Calculated properties

| crystal | symmetry | method | remark | optical absorption edge at 1 μm⁻¹ (direct transitions only) [eV] | theoretical E_onset − E_g [eV] | optical absorption edge at 10 μm⁻¹ (direct transitions only) [eV] | linear absorption coefficient (direct transitions, 589 nm) [per μm] | limiting efficiency of a 0.5-micrometre-thick solar cell based on the direct absorption spectrum [%] |
|---|---|---|---|---|---|---|---|---|
| PuKP2S7 | P2_1/c | r²SCAN shifted to the HSE06 gap | - | 3.18 | 0.03 | 4.94 | 0.00 | 2.0 |
| SrMnB2O6 | R-3 | r²SCAN+U shifted to the HSE06 gap | - | 3.73 | 0.03 | 3.74 | 0.00 | 0.5 |
| C8H8N6O3 | P-1 | r²SCAN+rVV10 shifted to the HSE06 gap | - | 3.58 | 0.11 | 3.60 | 0.00 | 0.9 |
| CaBa3Sb2O9 | P-3m1 | r²SCAN shifted to the HSE06 gap | - | 3.42 | 0.65 | 4.72 | 0.00 | 1.5 |
| C8H14N2O2 | P-1 | r²SCAN+rVV10 shifted to the HSE06 gap | - | 4.30 | 0.03 | 4.34 | 0.00 | 0.0 |
| C13H12O5 | P2_1 | r²SCAN+rVV10 shifted to the HSE06 gap | - | 4.47 | 0.18 | 5.36 | 0.00 | 0.0 |
| CdBiO2I | P2_1/m | r²SCAN shifted to the HSE06 gap with spin–orbit coupling | - | 3.06 | 0.19 | 3.46 | 0.00 | 3.5 |
| C6H10CoN2O8 | C2/c | r²SCAN+U+rVV10 shifted to the HSE06 gap | - | 3.70 | 0.10 | 4.01 | 0.00 | 0.6 |
| K2TlInBr4 | P2/m | r²SCAN+rVV10 shifted to the HSE06 gap | - | 3.68 | 0.14 | 4.18 | 0.00 | 0.7 |
| CuMgP2O7 | P-1 | r²SCAN shifted to the HSE06 gap | - | 4.41 | 0.04 | 4.53 | 0.00 | 0.0 |
| ZrCs2Br5Cl | I4mm | r²SCAN+rVV10 shifted to the HSE06 gap | - | 3.98 | 0.15 | 4.21 | 0.00 | 0.0 |
| RhPmTeO6 | P-31c | r²SCAN shifted to the HSE06 gap | 4f levels left out | 4.18 | 0.14 | 4.40 | 0.00 | 0.0 |
| ScPbRbCl6 | P-31c | r²SCAN+rVV10 shifted to the HSE06 gap | - | 5.04 | 0.01 | 5.04 | 0.00 | 0.0 |
| C2H14N6O6P2Zn | Fdd2 | r²SCAN+rVV10 shifted to the HSE06 gap | - | 7.01 | 0.31 | 7.23 | 0.00 | 0.0 |
| TaBa2Li3N4 | C2/c | r²SCAN shifted to the HSE06 gap | - | 3.55 | 0.14 | 3.77 | 0.00 | 1.0 |
| Sn2IF3 | Cmcm | r²SCAN shifted to the HSE06 gap | - | 3.54 | 0.29 | 3.92 | 0.00 | 1.0 |